Computed values

We ran r2SCAN on Mg2Ag3Ga2 (Immm) and found that its volume-specific absorption cross-section σ_abs/V of a small sphere in H₂O (400–700 nm) is 12 μm²/μm³ and its volume-specific absorption cross-section σ_abs/V of a small sphere in H₂O (700–1350 nm) is 2.6 μm²/μm³.
When holes in AgAsIn2S2 (I-4m2) is calculated with HSE06+SOC, the (S²σ/τ)_max at T = 300 K is 9.3 ×10¹⁰ W/(m K² s), the (S²σ/τ)_max at T = 600 K is 28 ×10¹⁰ W/(m K² s) and the (S²σ/τ)_max at T = 900 K is 48 ×10¹⁰ W/(m K² s).
We ran r2SCAN+rVV10 on C9H6BrNO (C2/c) and found that its 2p-projected electron count per N site in the occupied bands is 3.6, its band center ε_2p − E_VBM of occupied N states is -4.42 eV, its 4p-projected electron count per Br site in the occupied bands is 5.0 and its band center ε_4p − E_VBM of occupied Br states is -2.77 eV.
We ran CHGNet 0.3.0 (machine-learned potential) on AsO8Sc2V (I-4) and found that its K0 is 153 GPa.
When Co6Mn5Mo (Immm) is calculated with r2SCAN, the Drude plasma frequency is 3.03 eV, the root-mean-square Fermi velocity is 2.93 ×10⁵ m/s, the interconnect figure of merit ρλ is 16.9 ×10⁻¹⁶ Ω m², the ωp,min is 2.90 eV, the ωp,max is 3.22 eV and the figure of merit ρλ along the optimal transport axis is 14.2 ×10⁻¹⁶ Ω m².
When AuCr3O8 (C2/m) is calculated with r2SCAN+U (remark: without LO-TO splitting), the highest optical phonon frequency at Γ is 973 cm⁻¹.
When monoclinic CaGa2O4 is calculated with r2SCAN (remark: without LO-TO splitting), the highest optical phonon frequency at Γ is 770 cm⁻¹.
We ran r2SCAN on AuGe4Rh3 (Pm) and found that its Im ε_inter at ħω = 0.5 eV is 12, its Im ε_inter at ħω = 0.75 eV is 15, its Im ε_inter at ħω = 1 eV is 23, its Im ε_inter at ħω = 1.25 eV is 23, its Im ε_inter at ħω = 1.5 eV is 24 and its Im ε_inter at ħω = 2 eV is 23.
We ran r2SCAN on nitrogen at an interstitial site in Ir2Ni (Immm) and found that its N binding energy (one added atom) is -2.18 eV, its volume change on inserting one N atom is 9.8 Å³ and its change in the cell's net magnetic moment due to a single nitrogen interstitial is 0.12 μ_B.
We ran spin-polarised G₀W₀@HSE06 (with PBEsol+U's spin-orbit coupling added) on CaO5V2 (Pmmn) and found that its conduction-band-edge exchange splitting ΔEex (G₀W₀/HSE06 + SOC) is 0.00 eV, its HSE06+G0W0 band gap with spin-orbit coupling is 3.99 eV and its energy of the lowest unoccupied d state above the CBM (G0W0 on HSE06, with SOC) is 0.00 eV.
When C20H30Cl2O2P2Pt (P-1) is calculated with r2SCAN+rVV10, the principal component of the electric field gradient at the chlorine site is 21.2 ×10²¹ V/m², the EFG asymmetry parameter η at the Cl site is 0.05, the magnitude of the Cl quadrupole coupling constant is 41.9 MHz and the frequency of the uppermost Cl NQR line is 21.0 MHz.
When CMgScZr2 (P4/mmm) is calculated with r2SCAN, the unscreened Drude plasma frequency ħω_p is 3.09 eV, the lowest unscreened intraband plasma energy over electric-field directions is 2.86 eV, the lowest-energy plasmon is 15.26 eV, the αs (opaque sample) is 52 %, the luminous transmittance of a 10 nm thick film is 26 % and the width of the hyperbolic frequency range is 0.00 eV.